Calculations on WNiCuAl intermetallic [P4mm, #99] with PET-OMat-S (machine-learned potential) yield a volume of the conventional unit cell (Z = 1) of 52.00 Å³.
With r2SCAN, we obtain for Be4ThN4 [P4/nbm] a volume of the conventional unit cell (18 atoms) of 167.8 Å³.
Calculations on 4H-gold [P6$_{3}$/mmc, #194] with r2SCAN yield a volume of the conventional unit cell (4 atoms) of 70.24 Å³ and a volume per atom of 17.56 Å³.
With PET-OMAD-S+D3(BJ) (machine-learned potential), we obtain for Mg$_{5}$Se$_{4}$Te [I4/m, #87] a volume of the conventional unit cell of 408.8 Å³ and a number of formula units Z of 2.
Calculations on HfIr2 [Fd-3m] with LDA yield a volume of the conventional unit cell (24 atoms) of 384.0 Å³.
With PBEsol, we obtain for manganous oxide [P4$_{2}$/mmc, #131] (remark: not the ground state) a volume of the conventional unit cell (4 atoms) of 43.43 Å³ and a volume per atom of 10.86 Å³.
Calculations on the lanthanum iridium phosphide LaIrP [I4$_{1}$md, #109] with PBEsol yield a volume of the conventional unit cell of 240.8 Å³ and a number of formula units Z of 4.
Calculations on the copper manganese oxide Cu$_{11}$Mn$_{13}$O$_{32}$ [C2/m, #12] with r2SCAN+U yield a volume of the conventional unit cell of 1155 Å³ and a number of atoms in the cell of 112.
Calculations on the rubidium silver chloride RbAg$_{3}$Cl$_{6}$ [Cmmm, #65] with PET-MAD-S 1.6 (machine-learned potential) yield a volume of the conventional unit cell of 535.9 Å³, a number of formula units Z of 2 and a volume per atom of 26.79 Å³.
With rigid-ion Morse (force field), we obtain for zinc orthosilicate-II a volume of the conventional unit cell of 317.2 Å³ and a number of atoms in the cell of 28.
With PBEsol, we obtain for ordered Mg$_{0.5}$Zn$_{0.5}$O [I4$_{1}$/amd, #141] a volume of the conventional unit cell of 152.5 Å³ and a number of atoms in the cell of 16.
Calculations on the barium niobium oxide BaNb$_{2}$O$_{4}$ [P2$_{1}$2$_{1}$2$_{1}$, #19] with r2SCAN yield a volume of the conventional unit cell of 400.7 Å³ and a number of atoms in the cell of 28.